According to r²SCAN, monoclinic InScN₂ (#10) has a wavenumber of the lowest-lying optical phonon at the Brillouin zone centre (negative if imaginary) of 112.8 cm⁻¹, a mean coefficient of linear thermal expansion at T = 300 K of 8.825 ppm/K, a Grüneisen constant γ at 300 K of 1.911, an isobaric heat capacity Cp at T = 300 K of 81.28 J/(mol K) and an entropy at 298.15 K of 80.28 J/(mol K). According to r²SCAN, rhombohedral ZnBiO₃ (#146) has a 50 K vibrational entropy of 12.5 J/(mol K), a 100 K vibrational entropy of 38.5 J/(mol K), a 200 K vibrational entropy of 88.0 J/(mol K), a 298 K vibrational entropy of 127.0 J/(mol K), a 600 K vibrational entropy of 206.0 J/(mol K) and a 1000 K vibrational entropy of 268.0 J/(mol K).